Simulation summary

1. Y4Al2O (I4/mmm): DFT (r2SCAN) energy above the convex hull 81 meV/atom, energy of cohesion 4.91 eV atom⁻¹, density of states at the Fermi energy 0.33 per eV per atom, unrenormalized Sommerfeld coefficient γ_0 5.46 mJ/(mol K²), mass density 4.19 g/cc
2. Mg4In2Ga5 (P2/m): DFT (r2SCAN) energy above the convex hull 66 meV/atom, energy of cohesion 2.43 eV atom⁻¹, density of states at the Fermi energy 0.36 per eV per atom, unrenormalized Sommerfeld coefficient γ_0 9.5 mJ/(mol K²), mass density 5.11 g/cc
3. Sr2Pd3AuGe4 (P-4m2): DFT (r2SCAN) energy above the convex hull 24 meV/atom, energy of cohesion 4.14 eV atom⁻¹, density of states at the Fermi energy 0.43 per eV per atom, unrenormalized Sommerfeld coefficient γ_0 10.1 mJ/(mol K²), mass density 8.09 g/cc, heat of formation with spin-orbit effects included -0.657 eV atom⁻¹
4. FeCu2Al3 (Cmmm): DFT (r2SCAN) energy above the convex hull 9 meV/atom, energy of cohesion 4.12 eV atom⁻¹, density of states at the Fermi energy 0.25 per eV per atom, unrenormalized Sommerfeld coefficient γ_0 3.54 mJ/(mol K²), mass density 5.80 g/cc
5. DyCo3B2 (P6/mmm): DFT (r2SCAN) energy above the convex hull 20 meV/atom, density of states at the Fermi energy 0.32 per eV per atom, unrenormalized Sommerfeld coefficient γ_0 4.56 mJ/(mol K²), mass density 9.34 g/cc, non-4f contribution to the total magnetic moment 0.00 μB per formula unit
6. LiPa5Se8 (I-4): DFT (r2SCAN) energy above the convex hull 64 meV/atom, energy of cohesion 5.35 eV atom⁻¹, density of states at the Fermi energy 0.50 per eV per atom, unrenormalized Sommerfeld coefficient γ_0 16.4 mJ/(mol K²), mass density 8.95 g/cc, heat of formation with spin-orbit effects included -1.502 eV atom⁻¹
7. MgGa2P2 (P63/mmc): DFT (r2SCAN) energy above the convex hull 73 meV/atom, energy of cohesion 3.31 eV atom⁻¹, density of states at the Fermi energy 0.05 per eV per atom, unrenormalized Sommerfeld coefficient γ_0 0.60 mJ/(mol K²), mass density 3.90 g/cc
8. Sc2Fe2Ge2C (C2/m): DFT (r2SCAN) energy above the convex hull 0.0 meV/atom, energy of cohesion 5.21 eV atom⁻¹, density of states at the Fermi energy 0.35 per eV per atom, unrenormalized Sommerfeld coefficient γ_0 5.81 mJ/(mol K²), mass density 5.77 g/cc
9. La3InSn6 (Cmmm): DFT (r2SCAN) energy above the convex hull 8 meV/atom, energy of cohesion 4.05 eV atom⁻¹, density of states at the Fermi energy 0.49 per eV per atom, unrenormalized Sommerfeld coefficient γ_0 11.6 mJ/(mol K²), mass density 7.18 g/cc, heat of formation with spin-orbit effects included -0.673 eV atom⁻¹
10. LaCuSi3 (I4mm): DFT (r2SCAN) energy above the convex hull 112 meV/atom, energy of cohesion 4.78 eV atom⁻¹, density of states at the Fermi energy 0.39 per eV per atom, unrenormalized Sommerfeld coefficient γ_0 4.60 mJ/(mol K²), mass density 5.36 g/cc
11. Sr2AgGa (P21/m): DFT (r2SCAN) energy above the convex hull 46 meV/atom, energy of cohesion 2.67 eV atom⁻¹, density of states at the Fermi energy 0.55 per eV per atom, unrenormalized Sommerfeld coefficient γ_0 5.16 mJ/(mol K²), mass density 4.64 g/cc
12. Ba8AgAu2N (Cmmm): DFT (r2SCAN) energy above the convex hull 59 meV/atom, energy of cohesion 2.99 eV atom⁻¹, density of states at the Fermi energy 0.87 per eV per atom, unrenormalized Sommerfeld coefficient γ_0 24.5 mJ/(mol K²), mass density 5.01 g/cc, heat of formation with spin-orbit effects included -0.416 eV atom⁻¹